HSE gives triclinic C11H18O4 [P-1] a calculated band gap of 6.6 eV. r²SCAN gives Y2MgRu5B2 [P4/mbm] a field gradient Vzz (B) of 0.28 ×10²¹ V/m², a field gradient's asymmetry (B) of 0.23, a quadrupole coupling size (B) of 0.272 MHz and a highest NQR line (B) of 0.137 MHz. GGA-PBEsol predicts that orthorhombic ordered Ca0.5Ba0.5TiO3 [Amm2] (remark: doubtful) has a mean electron mass of 0.71 m_e. r²SCAN predicts that VIr5Ga4 [P4/mmm] has an energy of formation of -0.5 eV/atom. GGA-PBEsol predicts that orthorhombic LuHfMnNi2 [Pmmn] (2 + 2 superlattice) has a net moment of 0.6 μB/atom. r²SCAN gives monoclinic Ir6Ge [P21/m] a net moment of 0.0 μB/atom. GGA-PBEsol predicts that monoclinic Co2CuIn4 [C2/m] has a density of states within about 0.2 eV of the Fermi level of 0.768 states/eV per atom, a spin polarisation near the Fermi level of -49.81 % and a largest spin moment on one atom of 1.033 μB. r2SCAN with HSE06 band edges predicts that Al_i in C-type Y2O3 (in the growth that favours it most) (remark: further charges may be stable) has a formation energy with Fermi level in mid gap of -0.42 eV. r²SCAN predicts that monoclinic ordered In0.25Al0.75N [Cm] (at 600 K) has a lattice thermal conductivity of 34 W/(m K), an isotopically pure lattice thermal conductivity of 34 W/(m K), a lattice thermal conductivity in 100 nm grains of 18 W/(m K), a lattice thermal diffusivity of 11 mm²/s, an isochoric heat capacity of 3.16 MJ/(m³ K) and a heat capacity weighted anharmonic linewidth percent of frequency of 0.76. r2SCAN+rVV10 gives amorphous TiO2–Al2O3–ZrO2 (60.4 mol% TiO2, 18.3 mol% Al2O3, 21.3 mol% ZrO2) (remark: a learned potential made the glass) an electronic dielectric constant of 4.68 and a static dielectric constant of 21.7. HSE predicts that cubic Sr2RuTaO6 [Fm-3m] has a calculated band gap of 0.2 eV. r2SCAN+rVV10 gives a spinel MgSc2S4(110)/cubic C(110) stack, lattice match 2 a shortest distance across of 1.85 Å. GGA-PBEsol predicts that hexagonal Hf3IrPdIn3 [P-6] has a volume of 19 Å³/atom. r²SCAN gives Mg2In3Ga4 [P-1] a permittivity at 633 nm (ε1) of -33 and a permittivity at 633 nm (ε2) of 31. HSE06 + SOC gives hole carriers in half-Heusler YPdBi a Seebeck coefficient at 600 K (doping 1e+18 per cm³) of 7 μV/K, a Seebeck coefficient at 600 K (doping 1e+19 per cm³) of 61 μV/K and a Seebeck coefficient at 600 K (doping 1e+20 per cm³) of 96 μV/K. r²SCAN gives tetragonal Th2RuIr3Si4 [P-4m2] a reflectance (450 nm) of 47 %, a reflectance (550 nm) of 45 %, a reflectance (633 nm) of 46 % and a reflectance (650 nm) of 47 %. r²SCAN gives Nb2RhIr9 [P4/mmm] an energy of formation of -0.4 eV/atom. HSE06 + SOC predicts that electrons in the conduction band of trigonal BaNbVO6 [P3] (remark: The electrons are so heavy that they may hop rather than move in bands, which the calculation assumes) has a Seebeck coefficient at 300 K (doping 1e+18 per cm³) of -788 μV/K, a Seebeck coefficient at 300 K (doping 1e+19 per cm³) of -590 μV/K, a Seebeck coefficient at 300 K (doping 1e+20 per cm³) of -392 μV/K and a Seebeck coefficient at 300 K (doping 1e+21 per cm³) of -198 μV/K. r2SCAN+rVV10 predicts that orthorhombic TlLaCl4 [Pnma] has a mean Bader charge (Tl) of 0.76 e, a mean Bader charge (La) of 2.14 e and a mean Bader charge (Cl) of -0.72 e. r2SCAN and r2SCAN+rVV10 gives tetragonal AgAl3As2Te2 [P-4m2] (remark: signs depend on the cell's orientation) an ions' part of the Pockels coefficient (r51) of 0.12 pm/V and an ions' part of the Pockels coefficient (r13) of 0.23 pm/V. r2SCAN + SOC gives hole carriers in hexagonal Sr4Nb2O9 [P63/m] (remark: The holes are so heavy that they may hop rather than move in bands, which the calculation assumes) a Seebeck coefficient at 600 K (doping 1e+18 per cm³) of 800 μV/K, a Seebeck coefficient at 600 K (doping 1e+19 per cm³) of 602 μV/K, a Seebeck coefficient at 600 K (doping 1e+20 per cm³) of 403 μV/K and a Seebeck coefficient at 600 K (doping 1e+21 per cm³) of 203 μV/K. r2SCAN+rVV10 gives triclinic C12H19NO3 [P1] a shear modulus of 3.2 GPa, a Young's modulus of 8.8 GPa, a Poisson ratio of 0.37, a density of 1.26 g/cm³, a hydrostatic bulk modulus of 10.9 GPa and a universal anisotropy index of 2.9. r2SCAN with HSE06 band edges predicts that Si_i in monoclinic Al2Si2O7 [C2/c] (in the growth that favours it most) has a formation energy with Fermi level at valence band top (charge +4) of -9.01 eV, a formation energy with Fermi level at valence band top (charge +2) of -2.84 eV, a formation energy with Fermi level at valence band top (charge +1) of 2.17 eV, a formation energy with Fermi level at valence band top (charge 0) of 6.17 eV, a formation energy with Fermi level at valence band top (charge -1) of 11.15 eV and a formation energy with Fermi level at valence band top (charge -2) of 17.01 eV. r2SCAN with HSE06's shift predicts that amorphous ZnO–MgO–SnO2–Ga2O3 (58.3 mol% ZnO, 20.8 mol% MgO, 16.7 mol% SnO2, 4.2 mol% Ga2O3) (remark: a learned potential made the glass) has a refractive index at 633 nm of 1.983. r²SCAN gives enstatite (MgSiO3) an isochoric specific heat at 298 K of 0.798 J/(g K). r2SCAN with HSE06 band edges gives a Ti2N/Ga2AsSb(110) stack (remark: this method failed its lab check) an electron barrier of 0.02 eV and a hole barrier of 0.39 eV. r²SCAN gives tetragonal SrFeRuAs2 [I-4m2] an elastic constant (C11) of 138 GPa, an elastic constant (C12) of 44.1 GPa, an elastic constant (C13) of 64.6 GPa, an elastic constant (C33) of 90.4 GPa, an elastic constant (C44) of 27.7 GPa and an elastic constant (C66) of 41.6 GPa. PET-MAD-S 1.6 (machine-learned potential) gives monoclinic Ag2HgSiSSe3 [Cm] a lowest optical phonon at the zone centre (negative if imaginary) of 22.02 cm⁻¹. r2SCAN+rVV10 predicts that Y4InTe3 [Cmmm] has a permittivity at 633 nm (ε1) of 2.2 and a permittivity at 633 nm (ε2) of 9.2. HSE gives triclinic C4H8Br2CdO4Pb2 [P-1] a calculated least direct gap of 4.42 eV, a calculated band gap with spin-orbit coupling of 4.08 eV and a calculated least direct gap with spin-orbit coupling of 4.18 eV. r2SCAN+rVV10 predicts that rhombohedral ordered K0.5Li0.5HgCl3 [R-3] has a mean electron mass of 0.65 m_e. r2SCAN+rVV10 gives monoclinic Cs2Sc2ZrS6 [C2/m] a hole mass (along a) of 0.46 m_e, a hole mass (along b) of 0.49 m_e and a hole mass (normal to the ab plane) of 44 m_e.